Calculated properties

compound  symmetry  functional  negative of the reaction energy for O2 uptake [eV per molecule]  gravimetric O2 uptake in the first step [%]
orthorhombic IrPSe  #29  r2SCAN  4.61  13.2